compound, space group, theory, result
Hg2Zn2Se2TeS, "P3m1, #156", DFT (PBEsol), unit-cell volume 207.4 Å³; number of formula units Z 1
MgCd2SSe2, "P3m1, #156", PET-OMat-S (machine-learned potential), unit-cell volume 130.9 Å³; number of atoms in the cell 6
LiTl2YBr6 (lithium thallium yttrium bromide), "P2_1/c, #14", r²SCAN+rVV10, unit-cell volume (Z = 2) 609.0 Å³; volume per atom 30.45 Å³
TaVSe5, I4mm, PET-OMAD-S (machine-learned potential), unit-cell volume (Z = 2) 502.2 Å³
Bi(IO3)(SO4), "P2_1/c, #14", r²SCAN+rVV10, unit-cell volume 524.4 Å³; number of atoms in the cell 40; volume per atom 13.11 Å³
SrAgIn intermetallic, "Imm2, #44", r²SCAN+rVV10, unit-cell volume (Z = 4) 323.8 Å³
Pb2SnSe3 (lead tin selenide), "Immm, #71", DFT (r2SCAN), unit-cell volume (Z = 2) 345.2 Å³; volume per atom 28.77 Å³
CoSnO2 (cobalt tin oxide), "P6_3/mmc, #194", DFT-LDA, unit-cell volume 94.97 Å³; number of formula units Z 2; volume per atom 11.87 Å³
Ba2Rh3Pt intermetallic, "R-3m, #166", DFT (r2SCAN), "unit-cell volume (hexagonal axes, Z = 3) 368.6 Å³"
bcc Co, -, DFT (PBEsol), unit-cell volume 21.20 Å³; number of atoms in the cell 2
SnS2 (tin sulfide), "I-42d, #122", PET-MAD-S 1.6 (machine-learned potential), unit-cell volume (12 atoms) 338.6 Å³
Cs2HgAsBr6, "Fm-3m, #225", r²SCAN+rVV10, unit-cell volume 1351 Å³; number of atoms in the cell 40